When the (0 0 1) monoclinic Ga3AsTeSe2 surface in Cm is calculated with r2SCAN+rVV10 (remark: may be polar), the γ_surf is 0.62 J/m^2.
When monoclinic SrFeAl11 in C2/m is calculated with r2SCAN, the n(Fe 3d) per atom summed over filled states is 7.0, the occupied Fe 3d band center relative to the Fermi level is -2.26 eV, the n(Al 3p) per atom summed over filled states is 2.2 and the occupied Al 3p band center relative to the Fermi level is -4.10 eV.
When orthorhombic InGa2Al in Pmmm is calculated with r2SCAN, the Re(ε) at 633 nm is -46 and the imaginary permittivity ε″ at 633 nm is 21.
We ran HSE06 with spin–orbit coupling on trigonal ScSiTe3 in P-31m and found that its undoped electrical conductivity over relaxation time along the a axis at 600 K is 0.00086 ×10¹⁸ per Ω m s, its undoped electrical conductivity over relaxation time along the a axis at 900 K is 0.035 ×10¹⁸ per Ω m s, its intrinsic electrical conductivity in the c direction divided by the relaxation time at 600 K is 0.00012 ×10¹⁸ per Ω m s and its intrinsic electrical conductivity in the c direction divided by the relaxation time at 900 K is 0.0061 ×10¹⁸ per Ω m s.
When an atomically thin sheet of orthorhombic WMoS3Se in Pmc2_1 (2-layer slab) is calculated with rVV10, the cleaving energy is 0.49 J/m^2.
We ran PET-OMat-S (machine-learned potential) on monoclinic AlGa2PSb2 in Cm and found that its highest phonon frequency at q = 0 for the cell used in the calculation is 332.3 1/cm.
We ran r2SCAN on GaAs in Cmc21 and found that its unit-cell parameter a is 3.996 Å, its b is 6.917 Å, its c-axis length is 6.588 Å, its density is 5.276 g cm⁻³, its average distance from each atom to its closest neighbor is 2.451 Å and its As–neighbour distance averaged over the 4 closest atoms is 2.454 Å. Measurements on GaAs (F-43m) find a density of 5.32 g/cm³ (semi-insulating).
When rhombohedral (NH4)2Pb2BiTe3F3 in R3m is calculated with optB86b-vdW, the density is 5.45 g cm⁻³ and the ΔE vs. competing phases is 39 meV atom⁻¹.
We ran r2SCAN+rVV10 shifted to the HSE06 gap on C13H8BrNO3S in P-1 and found that its theoretical E_onset − E_g is 0.03 eV, its direct absorption onset at α = 10 μm⁻¹ is 2.69 eV, its α at 589 nm (direct transitions only) is 0.00 per μm and its ideal solar cell efficiency for a 0.5 μm thick absorber with direct absorption only is 10.2 %.
We ran r2SCAN with the coupling to phonons on Zr3ZnN in Cmcm and found that its Sommerfeld coefficient γ (r2SCAN, SOC-corrected where applicable) is 12.40 mJ/(mol K²).
We ran r2SCAN on monoclinic Ni3Se4 and found that its n(Ni 3d) per atom summed over filled states is 8.6, its occupied Ni 3d band center relative to the Fermi level is -2.53 eV, its n(Se 4p) per atom summed over filled states is 4.5 and its occupied Se 4p band center relative to the Fermi level is -3.95 eV.
We ran r2SCAN+rVV10 on rhombohedral AgSn2SeS3 in R-3m and found that its absorption cross section per particle volume (C_abs/V) for a small sphere immersed in water, 400 to 700 nm is 6.0 μm²/μm³ and its absorption cross section per particle volume (C_abs/V) for a small sphere immersed in water, 700 to 1350 nm is 1.2 μm²/μm³.
We ran r2SCAN+rVV10 on the PbF2(111) (Fm-3m)/Al2O3(0001) (R-3c) interface and found that its ideal work of separation is 1.46 J/m^2, its shortest nearest-neighbor distance across the interface is 1.79 Å and its interfacial dipole is -0.204 eV.
We ran PBEsol on a neutral Co vacancy (site 1 of 3) in Co4Ni3Ag in P-4m2 (32-atom cell, from the pure elements) and found that its E_f is 1.99 eV.
When the amorphous SiO2/largely crystalline HfO2 stack with an In–Sr oxide layer, 75% In and 25% Sr is calculated with r2SCAN (remark: a learned potential made the glass), the V_t shift is -0.549 V, the increase in stack thickness is 2.404 Å and the energy per cation relative to the crystalline oxide is -0.026 eV.
We ran optPBE-vdW on L12 Pt3Cu in Pm-3m and found that its volume per atom is 15.0 Å3/atom.
We ran r2SCAN on LiErSn in P63mc and found that its density of states at the Fermi level with spin-orbit coupling is 0.18 per eV per atom.
We ran r2SCAN+U on rhombohedral Ba8Mn3Os4WO24 in R-3m and found that its bulk modulus B is 147 GPa.
When molybdenum replacing tellurium (Mo_Te) in amorphous TeO2 (mean over sites, Fermi level at the valence band's top, against bcc Mo and trigonal Te) is calculated with r2SCAN (remark: the same calculation in HSE06 failed its lab check; a learned potential made the glass), the formation energy of the +2 charge state is -5.97 eV, the formation energy of the +1 charge state is -4.09 eV, the formation energy of the 0 charge state is -2.35 eV and the formation energy of the -1 charge state is -0.02 eV.
When La5AuGa4 in P4/mmm is calculated with r2SCAN, the volume per atom is 26.8 Å3/atom.
We ran HSE06 on monoclinic Ag4SbSe4 in C2/m (remark: doubtful) and found that its density of states within about 0.2 eV of the Fermi energy is 0.213 states/eV per atom.
When orthorhombic Zr2TiBi in Cmcm (-2.25% strain applied along the [001] axis) is calculated with PBEsol, the unit-cell parameter a is 3.988 Å, the b is 20.12 Å, the c-axis length is 4.331 Å, the density is 8.399 g cm⁻³, the average distance from each atom to its closest neighbor is 2.886 Å and the shortest bond length from Zr to its first coordination sphere is 2.952 Å.
When tetragonal AgHg2InTe4 in I-42m is calculated with r2SCAN+rVV10, the pressure dependence ∂ν_i/∂P of the highest-frequency vibration is 6.0 cm-1/GPa, the Grüneisen parameter of the highest-frequency mode is 1.60, the lowest mode Grüneisen parameter γ_i, excluding modes below 50 cm-1 is 1.5 and the B is 44 GPa.
We ran r2SCAN on tetragonal TiAl in I4_1/amd and found that its titanium 3d density of states at the Fermi energy per eV per titanium atom is 0.65 and its aluminum 3p density of states at the Fermi energy per eV per aluminum atom is 0.14.